Calculated properties

[PBEsol] Cd2Hg2ZnS5 [R3m]: lowest optical-branch frequency at the BZ center (negative for an imaginary mode) = 21.57 cm-1, orientation-averaged phonon thermal conductivity at room temperature = 1.751 W/m-K, lattice contribution to the thermal conductivity normal to the c axis at room temperature = 2.122 W/m-K, direction-averaged lattice contribution to the thermal conductivity at room temperature with every element isotopically pure = 1.775 W/m-K
[HSE06] orthorhombic Sc2SnN [Immm, orthorhombic]: lowest optical-branch frequency at the BZ center (negative for an imaginary mode) = -50.65 cm-1